Within r2SCAN+U, CsBaUCl6 (space group No. 163) is found to have a total magnetic moment of 3.00 μB/formula unit.
Cs4KCd3F12 (space group No. 229) was studied in r²SCAN, where its total magnetic moment equals 1.0 μB per formula unit.
Within r2SCAN+rVV10, Sr4Bi3 (space group No. 220) is found to have a net magnetic moment of 0.00 μB per formula unit.
RaPrCuS3 (space group Cmcm) was studied in r2SCAN+rVV10 (remark: 4f moments left out), where its total spin moment equals 0.00 μB/formula unit.
Within r²SCAN, Fe6AlSn (space group No. 123) is found to have a total spin moment of 14.29 μB per formula unit.
Within r²SCAN, MnSnBi (space group No. 69) (remark: another spin order may be lower) is found to have a net moment of 3.44 μB per formula unit.
Within r²SCAN, Cs2S2O6 (caesium dithionate) (space group No. 186) is found to have a net moment of 0.00 μB/formula unit.
Tl2HgF8 (space group No. 8) was studied in PBEsol, where its net magnetic moment equals 0.00 μB/formula unit.
Within PBE, NaPdAg6 (space group No. 225) is found to have a magnetic moment of 0.00 μB/formula unit.
Within r²SCAN, BaMg2Te3 (space group No. 115) is found to have a total spin moment of 0.00 μB/formula unit.
Ca3Ag8BeV16O48 (space group P1) was studied in r2SCANh, where its net moment equals 0.00 μB/formula unit.
Within PBE+D3(BJ), V2Sn3S8Se2 (space group P3m1) (remark: another spin order may be lower) is found to have a magnetic moment of 2.11 μB/formula unit.
Within rev-vdW-DF2, rutile VO2 (space group P42/mnm) is found to have a magnetic moment per formula unit of 1.00 μB.
Within r2SCAN+D4, ZrOS (zirconium oxide sulfide) (space group No. 166) is found to have a magnetic moment of 0.00 μB/formula unit.
Ru7Ir (space group P4/mmm) was studied in PBEsol (remark: another spin order may be lower), where its total magnetic moment equals 3.82 μB/formula unit.
Within r²SCAN, Na3Li4Cu10 (space group P4/mmm) is found to have a magnetic moment per formula unit of 0.00 μB.